DFT results

- Sc3Si [P42/n], (100) surface, ending in Sc over Si: r²SCAN work function 3.35 eV
- CoLa2Ba [P-3m1], (11-20)-oriented surface, 10.1 Å thick film: r²SCAN work function 2.58 eV
- Pd2Sc3Mg, (110)-oriented slab, t ≈ 12 Å, outermost Mg atoms replaced with Li: r²SCAN work function 3.49 eV
- GaPdLa2 [P4/mmm], (110)-oriented surface, 12.9 Å thick film: r2SCAN+SOC work function 2.75 eV
- Fe3Hf2Sc [P4/mmm], (001)-oriented surface, Sc termination above Fe: r²SCAN work function 3.14 eV
- NiCuS2 [Cmc21], (001)-oriented surface, half a plane of S termination above S and Cu: r²SCAN work function 5.80 eV
- Ti6ON [P-31c], (10-10)-oriented surface: r²SCAN work function 3.29 eV
- half-Heusler RhScTe, (111)-oriented surface, Sc termination above Rh: r²SCAN work function 3.35 eV
- BaAg2Sn2 [I4/mmm], (001) surface, ending in Sn over 2 Ag: r²SCAN work function 4.39 eV
- ScHfN2 [R-3m], (11-20) surface, 7.9 Å film: r2SCAN+SOC work function 2.59 eV
- Cu4ScP2, (11-20)-oriented slab, ca. 8 Å thick, in the ordered crystal's own setting, outermost Cu sites occupied by Ag: r²SCAN work function 4.54 eV
- Ti4Al2CN [P-3m1], (0001) surface, ending in Al over Ti and N: r²SCAN work function 3.99 eV
- Zr3SiN [Cmcm], (130)-oriented surface: r²SCAN work function 3.76 eV
- AuO [C2/c], (001)-oriented surface, O termination above 2 Au: r²SCAN work function 6.33 eV
- LaMn2SiC [Cmcm], (100) surface: r²SCAN work function 3.65 eV
- PtNi2Si6 [Immm], (101)-oriented surface, treated as non-magnetic: LDA work function 4.67 eV